| crystal | functional | remark | result |
|---|---|---|---|
| PtSn2(111) on top of TiB(101) | r2SCAN+rVV10 | - | interface separation energy 2.99 J m-2; shortest film–substrate distance 2.37 Å; contact potential difference (CPD) 0.41 eV |
| P63/mcm Hf5Ge3(10-11) on P4mm PbTiO3(210) | r2SCAN+rVV10 | this method failed a lab check: work of separation | interface separation energy 2.95 J m-2 |
| Na(111) on top of Cu3Ge(100), fit 4 | r2SCAN+rVV10 | - | interface separation energy 1.17 J m-2; shortest film–substrate distance 2.65 Å; contact potential difference (CPD) -2.26 eV |
| Au(100) on top of HfN(100) | r2SCAN+rVV10 | - | interface separation energy 2.61 J m-2; shortest film–substrate distance 2.74 Å; contact potential difference (CPD) 3.04 eV |
| Lu2Sn2O7(110) on top of tetragonal BaTiO3(110) | r2SCAN+rVV10 | - | interface separation energy 1.28 J m-2; shortest film–substrate distance 1.99 Å; interfacial dipole energy -0.798 eV |
| Tl(0001) on top of LaCuOSe(100) | r2SCAN+rVV10 | this method failed a lab check: work of separation | interface separation energy 0.633 J m-2 |
| Zn2SnO4(101) [spinel (111)] on top of SiC(111)B (F-43m), fit 3 | r2SCAN+rVV10 | - | interface separation energy 2.86 J m-2; shortest film–substrate distance 1.68 Å; interfacial dipole energy -1.99 eV |
| SmRh(110) on top of Gd2Ti2O7(110) | r2SCAN+rVV10 | this method failed a lab check: work of separation | interface separation energy 1.56 J m-2 |
| CaMgP2Se6 (2L) | r2SCAN+rVV10 | this method failed a lab check: work of separation | separation work 0.222 J m-2 |
| Zr(0001) on top of ZrH2(101) | r2SCAN+rVV10 | - | interface separation energy 2.78 J m-2; shortest film–substrate distance 2.05 Å; contact potential difference (CPD) 0.589 eV |
| CuAlSe2(110) on top of Ga2AsP(112) [zincblende (110)], fit 2 | r2SCAN+rVV10 | - | interface separation work (W_sep) 1.45 J m-2; shortest cross-interface distance d_min 2.21 Å; dipole at the interface 0.10 eV |
| R3m GeTe(11-20) on Cmcm Ta3N5(001) | r2SCAN+rVV10 | - | interface separation energy 1.02 J m-2; shortest film–substrate distance 1.97 Å; interfacial dipole energy 1.55 eV |
| I4/m Nb5Se4(110) on P-3m1 BaMg2Bi2(0001) | r2SCAN+rVV10 | this method failed a lab check: work of separation | interface separation energy 0.75 J m-2 |
| Ti3B4(001) on top of TaSi2(10-10) | r2SCAN+rVV10 | - | interface separation energy 3.69 J m-2; shortest film–substrate distance 2.12 Å; contact potential difference (CPD) -0.82 eV |
| X2 oxyorthosilicate-structured Y2SiO5(001)/V(110) interface | r2SCAN+rVV10 | this method failed a lab check: a work of adhesion's change between two substrates | work of interfacial separation per unit area 1.64 J m-2; work of adhesion Wad (at most 2γ_metal) 1.64 J m-2; equilibrium wetting angle θeq 116 deg |
| Bi2GeO5(110) on top of BiInO3(100) | r2SCAN+rVV10 | - | interface separation energy 1.25 J m-2; shortest film–substrate distance 2.09 Å; interfacial dipole energy -1.28 eV |
| rutile-structured SnO2(100)/Sb(0001) interface | r2SCAN+rVV10 | this method failed a lab check: a work of adhesion's change between two substrates | work of interfacial separation per unit area 0.42 J m-2; work of adhesion Wad (at most 2γ_metal) 0.42 J m-2 |
| bcc W(100) on top of TbN(100) | r2SCAN+rVV10 | this method failed a lab check: work of separation | interface separation energy 2.65 J m-2 |
| R-3m RbHoS2(10-11) on Fddd Sc2Se3(001) | r2SCAN+rVV10 | - | interface separation energy 0.53 J m-2; shortest film–substrate distance 2.52 Å; interfacial dipole energy -1.71 eV |
| Ru2B3(10-11) on top of SiSe2(010) | r2SCAN+rVV10 | this method failed a lab check: work of separation | interface separation energy 1.00 J m-2 |
| Pt3Ge(101) on top of BaSb2O6(11-20) | r2SCAN+rVV10 | this method failed a lab check: work of separation | interface separation energy 1.59 J m-2 |
| Pa-3 CuS2(110) on P42/mnm SnO2(100) | r2SCAN+rVV10 | this method failed a lab check: work of separation | interface separation energy 0.74 J m-2 |
| P63/m Ba4Ta2O9(0001) on Pmn21 Cu3PSe4(110) | r2SCAN+rVV10 | - | interface separation energy 0.77 J m-2; shortest film–substrate distance 1.97 Å; interfacial dipole energy -2.67 eV |
| TaN(10-11) (P-62m) on top of Mo(110) | r2SCAN+rVV10 | - | interface separation energy 4.00 J m-2; shortest film–substrate distance 1.96 Å; contact potential difference (CPD) -0.62 eV |